Calculated properties

| Formula | Space group | Method | ΔE_hull [meV atom⁻¹] | Mass density [g/cm3] | measured |
|---|---|---|---|---|---|
| Fe₂Mo₂O₇(SeO₃)₂·H₂O | C2/c | r2SCAN+U | 0.0 | 4.19 | density = 4.223 g/cm³ (calculated from cell, X-ray diffraction) |